Within r2SCAN+rVV10, orthorhombic Na2LiAgTe2 in Ibam, no. 72 is found to have a magnetic moment of 0.00 μB per formula unit.
orthorhombic IrAsS3 in Pnma, no. 62 was studied in HSE06+D3, where its total magnetic moment per formula unit equals 0.00 μB.
cubic Cr2CoGe in F-43m, no. 216 was studied in DFT-LDA (remark: doubtful), where its net magnetic moment equals 1.11 μB/formula unit.
Within PBE+U, cubic Eu3Au4Sn4 in I-43m, no. 217 (remark: another spin order may be lower) is found to have a magnetic moment per formula unit of 21.35 μB.